Simulation summary

formula, space group, theory, remark, magnetic moment [μB/formula unit]
LiNa2Sb, P4/nmm, r2SCAN+rVV10, -, 0.00
Re2Sr2O3N3, R-3m, r2SCAN meta-GGA, -, 0.00
VHoB4, Pbam, r2SCAN meta-GGA, 4f moments left out, 0.00
BiCaCs, P4/nmm, r2SCAN meta-GGA, -, 0.00
TaNiF6, C2/m, DFT-LDA, another spin order may be lower, 1.00
kagome Bi5Ti3Cs, -, r2SCAN+rVV10, -, 0.00
Ga2Nd2Se, R-3m, r2SCAN meta-GGA, 4f moments left out, 0.00
CoC4N6, P4_2/mnm, LDA+U, another spin order may be lower, 3.00